## spinel Dy₂CdS₄, (111)-oriented surface, terminated by a half-occupied layer of Dy, with Cd beneath
r²SCAN+rVV10 results
surface energy: 0.91 J/m²